Computed values

Calculations on the Pt-Cu compound Pt5Cu (Cmmm) with DFT-PBEsol yield a frequency of the lowest Γ-point optical mode (negative values denote imaginary frequencies) of 99.10 1/cm.
Calculations on Ra2CuTeO6 (C2/m) with r2SCAN+U yield a net magnetic moment μ of 0.00 μB per atom.